First-principles data

r2SCAN+rVV10 run on monoclinic TiGaCuTe3 (#11) finished: mean Bader charge (Cu) = 0.13 e, mean Bader charge (Ga) = 0.49 e, mean Bader charge (Ti) = 1.48 e, mean Bader charge (Te) = -0.70 e